DFT results

[r2SCAN and HSE06] SnMnLi2S4 (space group Pc) (remark: signs depend on the cell's orientation): piezoelectric modulus d11 = -7.5 pC/N, piezoelectric modulus d12 = 3.5 pC/N, piezoelectric modulus d13 = 4.5 pC/N, piezoelectric modulus d15 = -0.8 pC/N, piezoelectric modulus d24 = 0.4 pC/N, piezoelectric modulus d26 = 9.3 pC/N
[r2SCAN] Cu2InAlSe3S (space group P1) (remark: signs depend on the cell's orientation): piezoelectric modulus d21 = 0.3 pC/N, piezoelectric modulus d22 = 0.1 pC/N, piezoelectric modulus d23 = -0.5 pC/N, piezoelectric modulus d24 = 0.2 pC/N, piezoelectric modulus d25 = 3.4 pC/N, piezoelectric modulus d26 = 1.0 pC/N